First-principles data

formula & theory & E − E$_{start}$ [eV] \\
\hline
Si: silicon with 1 B and 1 Sb added, and 4 Si removed, structure cb9e39 & r2SCAN & -2.15 \\
HfO2: monoclinic HfO2 with 1 F, 1 La and 1 O added, and 1 Hf removed, in charge state −2, structure dff08c & r2SCAN & -0.31 \\